tetragonal BaNiAuGa₂ (P4/nmm, No. 129) by r²SCAN -> ΔE_f -0.48 eV/atom
orthorhombic ordered YSb₀.₇₅As₀.₂₅ (Cmmm, No. 65) by r2SCAN+rVV10 -> ΔE_f -1.49 eV/atom
rhombohedral Ru₃Al₄ (R3̄m, No. 166) by SevenNet-l3i5 (machine-learned potential) -> ΔE_f -0.57 eV/atom
hexagonal CuAg₆Bi₂ (P6̄2m, No. 189) by AM05 (remark: doubtful: it includes the strain energy of another functional's geometry) -> ΔE_f 0.17 eV/atom
cubic K₃SmSb₂ (Ia3̄, No. 206) by r2SCAN+rVV10 -> ΔE_f -0.79 eV/atom
monoclinic Ca₅Zr₃Ge₆SiTeO₂₈ (Pm, No. 6) by r²SCAN -> ΔE_f -2.64 eV/atom
Mg2Rh5InB2 (P4/mbm) by r²SCAN -> ΔE_f -0.62 eV/atom
tetragonal ordered Sc₀.₅Ga₀.₂₅Al₀.₂₅N (P4mm, No. 99) by r²SCAN -> ΔE_f -1.46 eV/atom
tetragonal Ag₄AsSe₅ (I4, No. 79) by r²SCAN -> ΔE_f -0.08 eV/atom
hexagonal Nb₃₆N₃₇ (P6̄m2, No. 187), no spin by r²SCAN -> ΔE_f -1.23 eV/atom
orthorhombic Cs₂Ni₃Te₄ (Fmmm, No. 69) by PBEsol (remark: doubtful: two programs disagree under PBEsol) -> ΔE_f -0.46 eV/atom
cubic RbNi₂F₆ (Fd3̄m, No. 227) by r²SCAN -> ΔE_f -2.39 eV/atom
hexagonal LaRh₃B₂ (P6/mmm, No. 191) by r²SCAN -> ΔE_f -0.72 eV/atom
monoclinic MnCrO₄ (P2/c, No. 13) by r2SCAN+U -> ΔE_f -1.91 eV/atom
monoclinic Ca₂Mn₃O₈ (C2/m, No. 12) by HSE06 (remark: not the ground state) -> ΔE_f -2.21 eV/atom
monoclinic Y₈RhPd₂ (C2/m, No. 12) by r²SCAN -> ΔE_f -0.48 eV/atom